Formula	Space group	Case	Theory	Remark	Result
triclinic BGGSe	P1	holes	r²SCAN + spin-orbit coupling	-	Seebeck coefficient at 600 K (doping 1e+18 per cm³) 704 μV/K; Seebeck coefficient at 600 K (doping 1e+19 per cm³) 506 μV/K; Seebeck coefficient at 600 K (doping 1e+20 per cm³) 314 μV/K; Seebeck coefficient at 600 K (doping 1e+21 per cm³) 143 μV/K
tetragonal Sr₅OS₄	I4	holes	HSE06 + spin-orbit coupling	-	Seebeck coefficient at 600 K (doping 1e+18 per cm³) 675 μV/K; Seebeck coefficient at 600 K (doping 1e+19 per cm³) 478 μV/K; Seebeck coefficient at 600 K (doping 1e+20 per cm³) 288 μV/K; Seebeck coefficient at 600 K (doping 1e+21 per cm³) 134 μV/K
Cd2SnGeP4	I-4	holes	r²SCAN + spin-orbit coupling	The undoped crystal's own electrons and holes change the coefficient by 10 μV/K or more up to 10¹⁸ per cm³ at 900 K, and the second set's often at heavier doping and lower temperature too. Those values hang on the gap, and on giving electrons and holes the same relaxation time. r2SCAN usually makes a gap too narrow. HSE06 gives these bands a gap of 1.44 eV	Seebeck coefficient at 600 K (doping 1e+18 per cm³) 605 μV/K; Seebeck coefficient at 600 K (doping 1e+19 per cm³) 409 μV/K; Seebeck coefficient at 600 K (doping 1e+20 per cm³) 231 μV/K; Seebeck coefficient at 600 K (doping 1e+21 per cm³) 95 μV/K
tetragonal Hg₂SnSiP₄	I4̄	holes	r²SCAN + spin-orbit coupling	The undoped crystal's own electrons and holes change the coefficient by 10 μV/K or more up to 10¹⁸ per cm³ at 900 K, and the second set's often at heavier doping and lower temperature too. Those values hang on the gap, and on giving electrons and holes the same relaxation time. r2SCAN usually makes a gap too narrow. HSE06 gives these bands a gap of 1.17 eV	Seebeck coefficient at 600 K (doping 1e+18 per cm³) 647 μV/K; Seebeck coefficient at 600 K (doping 1e+19 per cm³) 450 μV/K; Seebeck coefficient at 600 K (doping 1e+20 per cm³) 260 μV/K; Seebeck coefficient at 600 K (doping 1e+21 per cm³) 106 μV/K
tetragonal TiGeO₄	I4̄m2	electron carriers	r²SCAN + spin-orbit coupling	-	Seebeck coefficient at 600 K (doping 1e+18 per cm³) -676 μV/K; Seebeck coefficient at 600 K (doping 1e+19 per cm³) -477 μV/K; Seebeck coefficient at 600 K (doping 1e+20 per cm³) -279 μV/K; Seebeck coefficient at 600 K (doping 1e+21 per cm³) -91 μV/K
rhombohedral Ba₃V₂Se₈	R3̄m	electron carriers	r²SCAN + spin-orbit coupling	The undoped crystal's own electrons and holes change the coefficient by 10 μV/K or more up to 10¹⁹ per cm³ at 900 K, and the second set's often at heavier doping and lower temperature too. Those values, of which some even have their sign reversed, hang on the gap, and on giving electrons and holes the same relaxation time. r2SCAN usually makes a gap too narrow. HSE06 gives these bands a gap of 1.50 eV	Seebeck coefficient at 600 K (doping 1e+18 per cm³) -733 μV/K; Seebeck coefficient at 600 K (doping 1e+19 per cm³) -542 μV/K; Seebeck coefficient at 600 K (doping 1e+20 per cm³) -344 μV/K; Seebeck coefficient at 600 K (doping 1e+21 per cm³) -142 μV/K
trigonal Zn₃In₂S₆	P3m1	holes	HSE06 + spin-orbit coupling	-	Seebeck coefficient at 600 K (doping 1e+18 per cm³) 592 μV/K; Seebeck coefficient at 600 K (doping 1e+19 per cm³) 397 μV/K; Seebeck coefficient at 600 K (doping 1e+20 per cm³) 203 μV/K; Seebeck coefficient at 600 K (doping 1e+21 per cm³) 26 μV/K
monoclinic Ba₂SrB₂S₆	C2/m	holes	r²SCAN + spin-orbit coupling	-	Seebeck coefficient at 600 K (doping 1e+18 per cm³) 659 μV/K; Seebeck coefficient at 600 K (doping 1e+19 per cm³) 461 μV/K; Seebeck coefficient at 600 K (doping 1e+20 per cm³) 266 μV/K; Seebeck coefficient at 600 K (doping 1e+21 per cm³) 98 μV/K
cubic zinc nitride	-	electron carriers	r²SCAN + spin-orbit coupling	The undoped crystal's own electrons and holes change the coefficient by 10 μV/K or more up to 10¹⁸ per cm³ at 600 K and up to 10¹⁹ at 900 K, and the second set's often at heavier doping and lower temperature too. Those values hang on the gap, and on giving electrons and holes the same relaxation time. r2SCAN usually makes a gap too narrow. HSE06 gives these bands a gap of 0.93 eV	Seebeck coefficient at 600 K (doping 1e+18 per cm³) -96 μV/K; Seebeck coefficient at 600 K (doping 1e+19 per cm³) -85 μV/K
tetragonal MgCd₃Te₄	I4̄2m	electron carriers	r²SCAN + spin-orbit coupling	-	Seebeck coefficient at 600 K (doping 1e+18 per cm³) -324 μV/K; Seebeck coefficient at 600 K (doping 1e+19 per cm³) -147 μV/K; Seebeck coefficient at 600 K (doping 1e+20 per cm³) -47 μV/K
hexagonal BaZnSi	P6₃/mmc	holes	r²SCAN + spin-orbit coupling	The undoped crystal's own electrons and holes change the coefficient by 10 μV/K or more up to 10²¹ per cm³ at 300 K, up to 10²¹ at 600 K and up to 10²¹ at 900 K, and the second set's often at heavier doping and lower temperature too. Those values, of which some even have their sign reversed, hang on the overlap, and on giving electrons and holes the same relaxation time. r2SCAN can close a real gap. HSE06 gives these bands no gap	Seebeck coefficient at 600 K (doping 1e+18 per cm³) -2 μV/K; Seebeck coefficient at 600 K (doping 1e+19 per cm³) -1 μV/K; Seebeck coefficient at 600 K (doping 1e+20 per cm³) -1 μV/K; Seebeck coefficient at 600 K (doping 1e+21 per cm³) 11 μV/K
rhombohedral AlSiS	R3̄m	electron carriers	HSE06 + spin-orbit coupling	-	Seebeck coefficient at 600 K (doping 1e+18 per cm³) -630 μV/K; Seebeck coefficient at 600 K (doping 1e+19 per cm³) -432 μV/K; Seebeck coefficient at 600 K (doping 1e+20 per cm³) -238 μV/K; Seebeck coefficient at 600 K (doping 1e+21 per cm³) -76 μV/K
TiFe	Pm-3m	electrons	r²SCAN + spin-orbit coupling	The undoped crystal's own electrons and holes change the coefficient by 10 μV/K or more up to 10²¹ per cm³ at 300 K, up to 10²¹ at 600 K and up to 10²¹ at 900 K, and the second set's often at heavier doping and lower temperature too. Those values, of which some even have their sign reversed, hang on the overlap, and on giving electrons and holes the same relaxation time. HSE06 gives these bands no gap	Seebeck coefficient at 600 K (doping 1e+18 per cm³) 8 μV/K; Seebeck coefficient at 600 K (doping 1e+19 per cm³) 8 μV/K; Seebeck coefficient at 600 K (doping 1e+20 per cm³) 8 μV/K; Seebeck coefficient at 600 K (doping 1e+21 per cm³) 7 μV/K
rhombohedral yttrium scandate	R3̄	electron carriers	r²SCAN + spin-orbit coupling	-	Seebeck coefficient at 600 K (doping 1e+18 per cm³) -796 μV/K; Seebeck coefficient at 600 K (doping 1e+19 per cm³) -598 μV/K; Seebeck coefficient at 600 K (doping 1e+20 per cm³) -400 μV/K; Seebeck coefficient at 600 K (doping 1e+21 per cm³) -211 μV/K
monoclinic scandium sesquisulfide	C2/m	electron carriers	r²SCAN + spin-orbit coupling	-	Seebeck coefficient at 600 K (doping 1e+18 per cm³) -615 μV/K; Seebeck coefficient at 600 K (doping 1e+19 per cm³) -418 μV/K; Seebeck coefficient at 600 K (doping 1e+20 per cm³) -227 μV/K; Seebeck coefficient at 600 K (doping 1e+21 per cm³) -71 μV/K
Y3TaO7	Cmcm	electrons	HSE06 + spin-orbit coupling	-	Seebeck coefficient at 600 K (doping 1e+18 per cm³) -717 μV/K; Seebeck coefficient at 600 K (doping 1e+19 per cm³) -519 μV/K; Seebeck coefficient at 600 K (doping 1e+20 per cm³) -323 μV/K; Seebeck coefficient at 600 K (doping 1e+21 per cm³) -138 μV/K
tetragonal Ag₂CdSiO₄	I4̄	holes	r²SCAN + spin-orbit coupling	The undoped crystal's own electrons and holes change the coefficient by 10 μV/K or more up to 10¹⁸ per cm³ at 300 K, up to 10¹⁹ at 600 K and up to 10²⁰ at 900 K, and the second set's often at heavier doping and lower temperature too. Those values, of which some even have their sign reversed, hang on the gap, and on giving electrons and holes the same relaxation time. r2SCAN usually makes a gap too narrow. HSE06 gives these bands a gap of 1.24 eV	Seebeck coefficient at 600 K (doping 1e+18 per cm³) -142 μV/K; Seebeck coefficient at 600 K (doping 1e+19 per cm³) 123 μV/K; Seebeck coefficient at 600 K (doping 1e+20 per cm³) 233 μV/K; Seebeck coefficient at 600 K (doping 1e+21 per cm³) 87 μV/K
triclinic NaClO₄·2H₂O	P1̄	electron carriers	HSE06 + spin-orbit coupling	-	Seebeck coefficient at 600 K (doping 1e+18 per cm³) -511 μV/K; Seebeck coefficient at 600 K (doping 1e+19 per cm³) -315 μV/K; Seebeck coefficient at 600 K (doping 1e+20 per cm³) -137 μV/K
CaGeO3 wollastonite	P-1	electrons	r²SCAN + spin-orbit coupling	-	Seebeck coefficient at 600 K (doping 1e+18 per cm³) -484 μV/K; Seebeck coefficient at 600 K (doping 1e+19 per cm³) -289 μV/K; Seebeck coefficient at 600 K (doping 1e+20 per cm³) -118 μV/K
orthorhombic Rb₂Pt₃S₄	Fmmm	holes	r²SCAN + spin-orbit coupling	-	Seebeck coefficient at 600 K (doping 1e+18 per cm³) 666 μV/K; Seebeck coefficient at 600 K (doping 1e+19 per cm³) 468 μV/K; Seebeck coefficient at 600 K (doping 1e+20 per cm³) 278 μV/K; Seebeck coefficient at 600 K (doping 1e+21 per cm³) 118 μV/K
monoclinic SrBi₂O₄	C2/m	electron carriers	HSE06 + spin-orbit coupling	-	Seebeck coefficient at 600 K (doping 1e+18 per cm³) -602 μV/K; Seebeck coefficient at 600 K (doping 1e+19 per cm³) -404 μV/K; Seebeck coefficient at 600 K (doping 1e+20 per cm³) -208 μV/K; Seebeck coefficient at 600 K (doping 1e+21 per cm³) -53 μV/K
monoclinic AgAuO₂	P2₁/c	electron carriers	HSE06 + spin-orbit coupling	-	Seebeck coefficient at 600 K (doping 1e+18 per cm³) -640 μV/K; Seebeck coefficient at 600 K (doping 1e+19 per cm³) -442 μV/K; Seebeck coefficient at 600 K (doping 1e+20 per cm³) -248 μV/K; Seebeck coefficient at 600 K (doping 1e+21 per cm³) -82 μV/K
monoclinic osmium disilicide	C2/m	holes	HSE06 + spin-orbit coupling	-	Seebeck coefficient at 600 K (doping 1e+18 per cm³) 91 μV/K; Seebeck coefficient at 600 K (doping 1e+19 per cm³) 191 μV/K; Seebeck coefficient at 600 K (doping 1e+20 per cm³) 250 μV/K; Seebeck coefficient at 600 K (doping 1e+21 per cm³) 76 μV/K
V2O5	Cmcm	holes	r²SCAN + spin-orbit coupling	The holes are so heavy that they may hop rather than move in bands, which the calculation assumes	Seebeck coefficient at 600 K (doping 1e+18 per cm³) 852 μV/K; Seebeck coefficient at 600 K (doping 1e+19 per cm³) 653 μV/K; Seebeck coefficient at 600 K (doping 1e+20 per cm³) 455 μV/K; Seebeck coefficient at 600 K (doping 1e+21 per cm³) 255 μV/K